At the r²SCAN level, V3Ni5 in Cmmm, orthorhombic (remark: metallic, and in good metals electrons carry most of the heat) shows a bulk over shear modulus of 2.33, a longitudinal sound speed of 6.33 km/s, a transverse sound speed of 3.31 km/s, a mean sound speed of 3.70 km/s, a Debye temperature of 491 K and a minimum lattice thermal conductivity of 1.4 W/(m K).
At the GGA-PBEsol level, GaP in P4_2/mnm, tetragonal shows a highest zone-centre vibration of the computed cell of 394.9 cm⁻¹.
At the r2SCAN+rVV10 level, Cs2Ag2TiTe4 in C222, orthorhombic shows a calculated least direct gap of 1.41 eV and a calculated band gap with spin-orbit coupling of 1.15 eV.
According to r²SCAN, ScSnF5 in C2/c, monoclinic has a formation energy of -3.43 eV/atom.
According to r2SCAN+rVV10, Pnma Ni3B(010) on F-43m BeTe(110) has a shortest distance across of 2.09 Å and an interface dipole of 0.407 eV.
At the r2SCAN+rVV10 level, Rb3Ca2MgCl9 in P-3m1 shows a field gradient Vzz (Ca) of -0.086 ×10²¹ V/m², a field gradient's asymmetry (Ca) of 0.00, a quadrupole coupling size (Ca) of 0.085 MHz, a highest NQR line (Ca) of 0.018 MHz, a field gradient Vzz (Mg) of 0.041 ×10²¹ V/m² and a field gradient's asymmetry (Mg) of 0.00.
According to r²SCAN, Zr2AgB3 in R-3m, rhombohedral (plane: (0 0 1), along: 1 0 0) has an ideal shear strength of the (001) planes along a of 1.7 GPa and a shear strain at the peak stress of 4 %.
At the r2SCAN+rVV10 with HSE06 band edges level, N substituting for Se (N_Se) in Ga2TeSe2 in I4_1md, tetragonal (remark: further charges may be stable) shows an emission width at 300 K (electron capture at charge 0) of 0.40 eV.
According to r2SCAN+rVV10, Eu3In2P4 in Pnnm, orthorhombic has an elastic constant (C44) of 55.9 GPa, an elastic constant (C55) of 42.8 GPa and an elastic constant (C66) of 27.0 GPa.
At the r²SCAN level, LiYPtGe2 in I-4m2, tetragonal shows a highest NQR line (Ge) of 3.06 MHz.
At the r²SCAN level, YInO3 in Pnma shows an electronic permittivity of 4.22, an ionic permittivity of 31.7, a refractive index of 2.06, a birefringence of 0.046, a reflectance below the gap of 0.119 and an electronic polarisability of 7.99 Å³ per formula unit.
At the HSE06 with spin–orbit coupling level, ordered Mg0.25Cd0.75Te in Amm2, orthorhombic shows a undoped Seebeck coefficient (a, 900 K) of -574 μV/K, a undoped Seebeck coefficient (b, 900 K) of -614 μV/K and a undoped Seebeck coefficient (c, 900 K) of -591 μV/K.
At the r2SCAN shifted to the HSE06 gap level, Na2IrF6 in P42/mnm shows a refractive index at long wavelengths of 1.52, an electronic permittivity of 2.32, a refractive index at 589 nm of 1.57, a birefringence at long wavelengths of 0.025, a birefringence at 589 nm of 0.046 and an onset of direct absorption at 1 per μm of 2.21 eV.
According to r²SCAN, LiAlW2N4 in Pnnm, orthorhombic has a volume of 9.1 Å³/atom.
According to r2SCAN+rVV10, Si0.577C0.282N0.141:H glass (22 at.% H, ρ = 2.372 g/cm³) (remark: a learned potential made the glass) has a mean Born charge (C) of -2.50 e, a mean Born charge (H) of -0.53 e, a mean Born charge (N) of -2.87 e and a mean Born charge (Si) of 2.17 e.
At the HSE level, TlScI4 in C2/m, monoclinic shows a calculated band gap of 1.94 eV.